With r2SCAN, with independent particles, we obtain for CaOs4B4 (space group P42/n) a film k at 193 nm of 2.02, a film refractive index at 193 nm of 1.89 and a thickness needed to block 193 nm light to OD 3 of 53 nm.

With r2SCAN, with independent particles, we obtain for Rh2Ru (space group I4/mmm) a film k at 193 nm of 2.21, a film refractive index at 193 nm of 0.72 and a thickness needed to block 193 nm light to OD 3 of 52 nm.

With r2SCAN, with independent particles, we obtain for Co5CrTi6 (space group Cmmm) a film k at 193 nm of 2.32, a film refractive index at 193 nm of 0.83 and a thickness needed to block 193 nm light to OD 3 of 49 nm.

With r2SCAN, with independent particles, we obtain for In9Ni4Sm11 (space group Cmmm) a film k at 193 nm of 2.03, a film refractive index at 193 nm of 1.02 and a thickness needed to block 193 nm light to OD 3 of 55 nm.